At the PET-MAD-S 1.6 (machine-learned potential) level, Zn2GaPN4 (I-4) shows a volume of the unit cell of 169.4 Å³ and a number of formula units Z of 2.
At the PET-MAD-S 1.6 (machine-learned potential) level, Hf4Ru (I4/m, #87) shows a volume of the unit cell of 200.7 Å³ and a number of atoms in the cell of 10.
According to DFT (r2SCAN), Ca2AlAsO6 (P21/c) has a volume of the unit cell of 201.2 Å³ and a number of formula units Z of 2.
According to r²SCAN+D3(BJ), TaWV2Ge2 (P4mm, #99) has a volume of the unit cell of 87.54 Å³ and a number of formula units Z of 1.
At the hybrid DFT (HSE06) level, TiRuNiAl (F-43m) shows a volume of the unit cell (Z = 4) of 210.0 Å³.
At the hybrid DFT (HSE06) level, Au6Sn2BiSb3 (Amm2) shows a volume of the unit cell (Z = 2) of 567.8 Å³.
At the rVV10 level, SnZr3STe7 (P3m1) shows a volume of the unit cell of 373.0 Å³ and a number of formula units Z of 1.
According to r²SCAN+rVV10, K2CdSnCl6 (R3, #146) has a volume of the unit cell (hexagonal axes, 30 atoms) of 867.3 Å³.